DFT results

We ran SevenNet-0 (machine-learned potential) on B3Al2Sb5 (space group Imm2) and found that its unit cell volume is 443.0 Å³, its number of formula units Z is 2 and its volume per atom is 22.15 Å³.

We ran DFT-LDA on rhombohedral InSnTe₂ (space group R3̄m) and found that its unit cell volume (hexagonal axes) is 351.7 Å³ and its number of atoms in the cell is 12.

When Ca3AsP (space group Ibca) is calculated with r2SCAN meta-GGA, the unit cell volume (Z = 16) is 2494 Å³.

When tetragonal MgCdY₆Al₄ (space group P4/mmm) is calculated with DFT (PBEsol), the unit cell volume is 284.0 Å³, the number of atoms in the cell is 12 and the volume per atom is 23.67 Å³.

When cubic TiIrCu₄ (space group F4̄3m) is calculated with DFT (PBEsol), the unit cell volume is 294.9 Å³ and the number of atoms in the cell is 24.

When monoclinic Cd₄Se₂STe (space group Pm) is calculated with r2SCAN meta-GGA, the unit cell volume is 235.5 Å³ and the number of atoms in the cell is 8.

We ran r2SCAN meta-GGA on tetragonal Sc₂Rh₄ZnGa (space group P4/mmm) and found that its unit cell volume (8 atoms) is 118.2 Å³.

We ran rev-vdW-DF2 on Pd3As2S6 (space group R3) and found that its unit cell volume (hexagonal axes) is 1409 Å³ and its number of formula units Z is 6.

We ran PET-OMat-S (machine-learned potential) on SrHfSb2Te2 (space group P4mm) and found that its unit cell volume is 174.4 Å³, its number of atoms in the cell is 6 and its volume per atom is 29.07 Å³.

We ran DFT (PBEsol) on tetragonal MgNi (space group P4/mmm) and found that its unit cell volume is 27.28 Å³ and its number of formula units Z is 1.

When triclinic Sc₃Ta₂S₁₀ (space group P1̄) is calculated with r²SCAN+D4, the unit cell volume (30 atoms) is 647.4 Å³ and the volume per atom is 21.58 Å³.

When tetragonal Sr₄GeSi (space group P4/mmm) is calculated with r2SCAN meta-GGA, the unit cell volume is 222.8 Å³, the number of formula units Z is 1 and the volume per atom is 37.13 Å³.

When monoclinic TaSiC₂ (space group Pm) is calculated with r2SCAN meta-GGA, the unit cell volume (Z = 5) is 245.2 Å³.

We ran DFT (PBEsol) on CuInSe2 (space group R3m) and found that its unit cell volume (hexagonal axes) is 287.6 Å³ and its number of formula units Z is 3.

We ran DFT (PBEsol) on Cd2SnO4 (space group Pbam) and found that its unit cell volume is 177.0 Å³, its number of formula units Z is 2 and its volume per atom is 12.64 Å³.

We ran r2SCAN meta-GGA on tetragonal Sn₂PbSSeTe (space group I4mm) and found that its unit cell volume (Z = 2) is 350.9 Å³.